DFT results

[r2SCAN meta-GGA] cubic SrNbO3: net magnetic moment per f.u. = 0.00 μ_B
[GGA-PBE] Al4Si4C7 (P-3m1): total magnetic moment = 0.00 μB/formula unit
[r²SCAN+rVV10] cubic Nb6PtGe (Pm-3) (remark: the magnetic order is undecided): magnetic moment per formula unit = 1.39 μB
[GGA-PBE] FePt6Si (P4/mmm): total spin moment = 0.00 μB/formula unit